First-principles data

| Crystal | Space group | Functional | Result |
|---|---|---|---|
| Sc2CuGa intermetallic | P4/mmm, tetragonal | r²SCAN | unit cell volume (4 atoms) 71.40 Å³ |
| lithium indium tin oxide (LiInSnO4) | Pmc21, orthorhombic | GGA-PBE | unit cell volume (14 atoms) 175.7 Å³ |